DFT results

Q: What does r2SCAN meta-GGA give for La5In2 [C2/c]?
A: The ρλ along the worst axis is 38.4 ×10⁻¹⁶ Ω m².

Task: estimate the r2SCAN meta-GGA result for Sc2Rh5Sb [Pbam].
Answer: ρλ along the worst axis 26.2 ×10⁻¹⁶ Ω m²

Task: estimate the r2SCAN meta-GGA result for HfPd5Zn [P4/mmm].
Answer: ρλ along the worst axis 15.3 ×10⁻¹⁶ Ω m²

Task: estimate the r2SCAN meta-GGA result for CaMgPtSn [Amm2].
Answer: ρλ along the worst axis 35.6 ×10⁻¹⁶ Ω m²

Q: What does r2SCAN meta-GGA give for YZr [Pbcm]?
A: The ρλ along the worst axis is 30.1 ×10⁻¹⁶ Ω m² and the transport spin polarization P_t is 9 %.

Task: estimate the r2SCAN meta-GGA result for Sc2Ni [P-62m].
Answer: ρλ along the worst axis 41.1 ×10⁻¹⁶ Ω m²

Task: estimate the r2SCAN meta-GGA result for Co5Ni4Rh [P1].
Answer: ρλ along the worst axis 10.7 ×10⁻¹⁶ Ω m² and transport spin polarization P_t 67 %

Q: What does r2SCAN meta-GGA give for Ta3Ru [P4/mmm]?
A: The ρλ along the worst axis is 19.8 ×10⁻¹⁶ Ω m².